Formula & Space group & System & measured & Theory & Remark & Result \\
\hline
Pt$_2$NiIn & #123 & - & - & r²SCAN & - & C11 272 GPa; C12 158 GPa; C13 165 GPa; C33 272 GPa; C44 95.0 GPa; C66 113 GPa \\
Zr$_3$GeN$_2$ & #194 & Mo-for-Zr substitution (3-fold site), 1 in 18 & - & r²SCAN & - & cell parameter a 3.230 Å; unit-cell parameter c 19.05 Å; average nearest-neighbor distance at the 3-coordinate dopant site 2.259 Å; volumetric strain based on volume per atom -1.126 % \\
TiTaCu & P4/nmm & - & - & r²SCAN & - & shear modulus G 60.3 GPa; elastic modulus (E) 161 GPa; Poisson ratio (ν) 0.33; density 10.5 g/cm³; bulk modulus of elasticity 158 GPa; universal anisotropy index A^U 0.67 \\
Li$_2$PbMgCl$_6$ & #146 & - & - & r2SCAN shifted to the HSE06 gap + spin-orbit coupling & - & index of refraction at 589 nm for light polarized perpendicular to the c-axis 1.92; RI at 589 nm (along c) 1.90 \\
interface between AlPb and amorphous Al$_2$O$_3$ & - & - & - & r2SCAN with HSE06 band edges & a learned potential made the glass; doubtful & E$_F$ − E$_v$ at the interface 4.626 eV \\
MgCd & #51 & (001)-oriented surface, Cd termination above Mg & - & r²SCAN & - & shift of the outer Cd atoms toward the vacuum, relative to the slab midplane -0.21 Å \\
CdSn$_3$ & #139 & - & - & GGA-PBEsol & - & formation energy 0.03 eV atom⁻¹ \\
bilayer YSe$_3$ & - & - & - & r2SCAN+rVV10 & this method failed a lab check: work of separation & reversible work of separation per unit interface area 0.368 J/m2 \\
Ta$_3$Mo$_5$ & #71 & (011)-oriented surface, Mo termination above Mo, Ta, Mo and Ta & - & r²SCAN & - & work function 4.30 eV \\
BaIn$_3$ & #63 & - & - & r²SCAN & - & lightness in the CIE L*a*b* color space 85; CIELAB a* -2; yellowness (b*) 0.00; chroma (C*$_{ab}$) 2 \\
Sc$_4$CuAl$_{12}$ & #229 & - & - & r²SCAN & - & Fermi-level DOS projected onto Sc 3d orbitals (per eV per Sc atom) 0.62; Fermi-level DOS projected onto Cu 3d orbitals (per eV per Cu atom) 0.076; Fermi-level DOS projected onto Al 3p orbitals (per eV per Al atom) 0.18 \\
orthorhombic PbCl$_2$ & - & - & band gap 4.86 eV (orthorhombic, 5 K, from n=1 and n=2 excitons, assumed hydrogenic, exciton series) & GW (G₀W₀@r2SCAN) & - & calculated band gap E$_g$ 5.32 eV \\